1. monoclinic PbLi2SiSe2S2 in C2, monoclinic: r²SCAN EFG V_zz (Li) 0.163 ×10²¹ V/m², EFG asymmetry parameter η at the Li site 0.04, magnitude of e²qQ/h at the Li site 0.158 MHz, highest pure quadrupole resonance frequency of lithium 0.079 MHz, EFG V_zz (Pb) -7.35 ×10²¹ V/m², EFG asymmetry parameter η at the Pb site 0.74
2. monoclinic IrRhFe4 in C2/m, monoclinic: r²SCAN EFG V_zz (Rh) 1.35 ×10²¹ V/m²
3. hexagonal V3SiS6 in P63/mcm, hexagonal: r²SCAN EFG V_zz (Si) 0.27 ×10²¹ V/m², EFG asymmetry parameter η at the Si site 0.00, EFG V_zz (S) 6.89 ×10²¹ V/m², EFG asymmetry parameter η at the S site 0.14, magnitude of e²qQ/h at the S site 11.6 MHz, highest pure quadrupole resonance frequency of sulfur 5.80 MHz
4. orthorhombic WCaON2 in Pmc21, orthorhombic: r²SCAN EFG V_zz (O) 2.59 ×10²¹ V/m², EFG asymmetry parameter η at the O site 0.93, magnitude of e²qQ/h at the O site 1.60 MHz, highest pure quadrupole resonance frequency of oxygen 0.428 MHz
5. hexagonal GaHf4SiC2 in P-6m2, hexagonal: r²SCAN EFG V_zz (Ga) -16.4 ×10²¹ V/m², EFG asymmetry parameter η at the Ga site 0.00, magnitude of e²qQ/h at the Ga site 68.0 MHz, highest pure quadrupole resonance frequency of gallium 34.0 MHz, EFG V_zz (Si) -8.33 ×10²¹ V/m², EFG asymmetry parameter η at the Si site 0.00
6. tetragonal Cu2TeBr in P4mm, tetragonal: r2SCAN+rVV10 EFG V_zz (Cu) -0.69 ×10²¹ V/m², EFG asymmetry parameter η at the Cu site 0.12, magnitude of e²qQ/h at the Cu site 3.70 MHz, highest pure quadrupole resonance frequency of copper 1.85 MHz, EFG V_zz (Te) -18.9 ×10²¹ V/m², EFG asymmetry parameter η at the Te site 0.00
7. monoclinic ZnCsPS4 in P21/m, monoclinic: r2SCAN+rVV10 EFG V_zz (Cs) 2.45 ×10²¹ V/m², EFG asymmetry parameter η at the Cs site 0.81, magnitude of e²qQ/h at the Cs site 0.203 MHz, highest pure quadrupole resonance frequency of cesium 0.041 MHz, EFG V_zz (Zn) -4.67 ×10²¹ V/m², EFG asymmetry parameter η at the Zn site 0.55
8. triclinic C16H12ClFO2S in P-1, triclinic: r2SCAN+rVV10 EFG V_zz (S) -19.5 ×10²¹ V/m², EFG asymmetry parameter η at the S site 0.20, magnitude of e²qQ/h at the S site 32.8 MHz, highest pure quadrupole resonance frequency of sulfur 16.5 MHz, EFG V_zz (Cl) 34.7 ×10²¹ V/m², EFG asymmetry parameter η at the Cl site 0.08
9. SrGaSn2 in C2/c: r²SCAN EFG V_zz (Sr) 1.51 ×10²¹ V/m², EFG asymmetry parameter η at the Sr site 0.29, magnitude of e²qQ/h at the Sr site 11.1 MHz, highest pure quadrupole resonance frequency of strontium 1.84 MHz, EFG V_zz (Ga) 5.17 ×10²¹ V/m², EFG asymmetry parameter η at the Ga site 0.57
10. tetragonal PdAg2GeSe4 in I-4, tetragonal: r2SCAN+rVV10 EFG V_zz (Ge) -0.26 ×10²¹ V/m², EFG asymmetry parameter η at the Ge site 0.00, magnitude of e²qQ/h at the Ge site 1.24 MHz, highest pure quadrupole resonance frequency of germanium 0.207 MHz, EFG V_zz (Se) 23.7 ×10²¹ V/m², EFG asymmetry parameter η at the Se site 0.33
11. monoclinic MoO2(HPO4)·H2O in P21/m, monoclinic: r2SCAN+rVV10 EFG V_zz (Mo) -8.41 ×10²¹ V/m², EFG asymmetry parameter η at the Mo site 0.86, magnitude of e²qQ/h at the Mo site 4.47 MHz, highest pure quadrupole resonance frequency of molybdenum 1.21 MHz, EFG V_zz (P) -2.22 ×10²¹ V/m², EFG asymmetry parameter η at the P site 0.77
12. monoclinic La6SiAs2S3 in C2/m, monoclinic: r2SCAN+rVV10 EFG V_zz (Si) 0.25 ×10²¹ V/m², EFG asymmetry parameter η at the Si site 0.06, EFG V_zz (As) 1.51 ×10²¹ V/m², EFG asymmetry parameter η at the As site 0.36, magnitude of e²qQ/h at the As site 11.4 MHz, highest pure quadrupole resonance frequency of arsenic 5.81 MHz
13. tetragonal CuAgNaF6 in P42nm, tetragonal: r2SCAN+U EFG V_zz (Na) -0.77 ×10²¹ V/m², EFG asymmetry parameter η at the Na site 0.46, magnitude of e²qQ/h at the Na site 1.93 MHz, highest pure quadrupole resonance frequency of sodium 1.00 MHz, EFG V_zz (Ag) 25.3 ×10²¹ V/m², EFG asymmetry parameter η at the Ag site 0.19
14. K2PaI2Br4 in C2/m: r2SCAN+rVV10 EFG V_zz (K) -0.28 ×10²¹ V/m², EFG asymmetry parameter η at the K site 0.47, magnitude of e²qQ/h at the K site 0.410 MHz, highest pure quadrupole resonance frequency of potassium 0.212 MHz, EFG V_zz (I) 8.43 ×10²¹ V/m², EFG asymmetry parameter η at the I site 0.10
15. tetragonal GaRuMnV in P4mm, tetragonal: r²SCAN EFG V_zz (V) 1.26 ×10²¹ V/m², EFG asymmetry parameter η at the V site 0.00, magnitude of e²qQ/h at the V site 1.59 MHz, highest pure quadrupole resonance frequency of vanadium 0.340 MHz, EFG V_zz (Mn) -1.57 ×10²¹ V/m², EFG asymmetry parameter η at the Mn site 0.00
16. orthorhombic InY2Ge2 in Cmmm, orthorhombic: r²SCAN EFG V_zz (Ge) -11.7 ×10²¹ V/m², EFG asymmetry parameter η at the Ge site 0.70, magnitude of e²qQ/h at the Ge site 55.4 MHz, highest pure quadrupole resonance frequency of germanium 8.86 MHz
17. rhombohedral CuRh2Ba in R-3m, rhombohedral: r²SCAN EFG V_zz (Cu) 0.85 ×10²¹ V/m², EFG asymmetry parameter η at the Cu site 0.00, magnitude of e²qQ/h at the Cu site 4.51 MHz, highest pure quadrupole resonance frequency of copper 2.25 MHz
18. hexagonal OsHfP in P-62m, hexagonal: r²SCAN EFG V_zz (Hf) -12.9 ×10²¹ V/m², magnitude of e²qQ/h at the Hf site 1051 MHz, highest pure quadrupole resonance frequency of hafnium 219 MHz
19. tetragonal InPt3Sr2Si4 in P-4m2, tetragonal: r²SCAN EFG V_zz (Sr) 2.74 ×10²¹ V/m², EFG asymmetry parameter η at the Sr site 0.66, magnitude of e²qQ/h at the Sr site 20.2 MHz, highest pure quadrupole resonance frequency of strontium 3.24 MHz, EFG V_zz (In) -8.74 ×10²¹ V/m², EFG asymmetry parameter η at the In site 0.00
20. monoclinic IrSiTe in P21/c, monoclinic: r²SCAN EFG V_zz (Si) -7.15 ×10²¹ V/m², EFG asymmetry parameter η at the Si site 0.39, EFG V_zz (Te) -10.7 ×10²¹ V/m², EFG asymmetry parameter η at the Te site 0.56
21. tetragonal TaCrSr2O6 in I4/m, tetragonal: r2SCAN+U EFG V_zz (Sr) -2.10 ×10²¹ V/m², EFG asymmetry parameter η at the Sr site 0.00, magnitude of e²qQ/h at the Sr site 15.5 MHz, highest pure quadrupole resonance frequency of strontium 2.59 MHz, EFG V_zz (Cr) 0.161 ×10²¹ V/m², EFG asymmetry parameter η at the Cr site 0.00
22. Sr4AgAu in P4/mmm: r²SCAN EFG V_zz (Sr) -0.98 ×10²¹ V/m², EFG asymmetry parameter η at the Sr site 0.50, magnitude of e²qQ/h at the Sr site 7.21 MHz, highest pure quadrupole resonance frequency of strontium 1.18 MHz
23. orthorhombic Rh3Sc4Ge in Pmmm, orthorhombic: r²SCAN EFG V_zz (Ge) -2.43 ×10²¹ V/m², EFG asymmetry parameter η at the Ge site 0.20, magnitude of e²qQ/h at the Ge site 11.5 MHz, highest pure quadrupole resonance frequency of germanium 1.91 MHz
24. YNiGa6 in P4/mmm: r²SCAN EFG V_zz (Y) 4.50 ×10²¹ V/m², EFG asymmetry parameter η at the Y site 0.00, EFG V_zz (Ni) 0.34 ×10²¹ V/m², EFG asymmetry parameter η at the Ni site 0.00, magnitude of e²qQ/h at the Ni site 1.34 MHz, highest pure quadrupole resonance frequency of nickel 0.668 MHz